Simulation summary

Pm-3m HoHg(110) on R-3c IrF3(01-12) by r²SCAN+rVV10 (remark: this method failed a lab check: work of separation) => work of separation 3.12 J/m²
HfZrCN (R3m) by r2SCAN => unscreened plasma energy of free electrons 6.68 eV, least unscreened plasma energy over polarisations 6.45 eV, lowest plasmon 17.00 eV, plasmonic quality −ε1/ε2 at 633 nm 0.67, sunlight absorbed by an opaque piece 40 %, daylight through a 10 nm film 70 %
Ca2NiRh4Sb3 (P-4m2) by r2SCAN => states at Fermi level with spin-orbit coupling 0.61 per eV per atom
hcp Ag (P63/mmc), +1.5% shear strain between [11-20] and [0001] by SCC-DFTB (tight binding) => lowest optical phonon at the zone centre (negative if imaginary) 39.36 cm⁻¹
CaZnGe (P63/mmc) by PBEsol => theoretical band gap 0.00 eV
Pt7Cu4 (P1) by r2SCAN => states at Fermi level with spin-orbit coupling 0.90 per eV per atom, cohesive energy with spin-orbit coupling 4.80 eV/atom
alpha-alumina (R-3c), Li at the Al position by HSE06 (remark: the host may rearrange around Li_Al(+2); shallow levels aren't counted) => highest stable charge 2 e
Sc0.9Al0.1O1.5 on a ML WSe2 substrate by r²SCAN with hybrid band edges (remark: a learned potential made the glass; this method failed its lab check) => electron barrier 2.127 eV, hole barrier 2.07 eV
YRhO3 (Pnma) by r2SCAN (remark: without LO-TO splitting) => highest zone-center phonon 618 cm-1
Ag7CuI8 (F-43m), element: Ag by r²SCAN+rVV10, harmonic => lowest optical phonon at Γ (negative if imaginary) by r2SCAN 11 cm⁻¹, highest phonon at Γ without the LO shift by r2SCAN 129 cm⁻¹, lowest phonon among the waves that double the cell (negative if imaginary) by r2SCAN 12 cm⁻¹, most imaginary phonon (negative, or 0 if there is none) by r2SCAN 0 cm⁻¹, top of the phonon spectrum by r2SCAN 135 cm⁻¹, mean phonon frequency by r2SCAN 80 cm⁻¹
SbTeSe4 (P2/m) by r²SCAN+rVV10 => resistivity times mean free path along worst axis 37.7 ×10⁻¹⁶ Ω m²
LuTa3O9 (P21/m) by r2SCAN => distance to the next valence band 0.00 eV